Simulation summary

We ran PET-OMAD, anharmonic (SCPH), at 300 K (on a structure that the potential relaxed and DFT didn't) on AgI3Pb (R3c) (temperature: 300) and found that its V(300 K) from SCPH with an ML potential is 37.09 Å³/atom and its SCPH vibrational entropy S_vib at 300 K (MLIP) is 292.0 J/(mol K).